Simulation summary

With r²SCAN+rVV10, we obtain for lanthanum gold selenide (La$_{6}$AuSe$_{5}$) (C2/m) an energy above hull of 8 meV/atom, a cohesive energy of 5.59 eV/atom, a states at Fermi level of 0.53 per eV per atom, an unenhanced Sommerfeld coefficient of 14.9 mJ/(mol K²), a density of 6.92 g/cm³ and a formation energy with spin-orbit coupling of -2.042 eV/atom.

With DFT (r2SCAN), we obtain for LaMgRu intermetallic (Cmce) an energy above hull of 0.0 meV/atom, a cohesive energy of 4.22 eV/atom, a states at Fermi level of 0.67 per eV per atom, an unenhanced Sommerfeld coefficient of 4.71 mJ/(mol K²) and a density of 6.07 g/cm³.